CaYIn2 in Fm-3m was studied in r2SCAN, where its mean atomic volume equals 27.3 Å³ per atom.